r2SCAN predicts that NTi (-1.2% strain applied along the [110] axis) has a frequency of the lowest Γ-point optical mode (negative values denote imaginary frequencies) of 517.1 1/cm.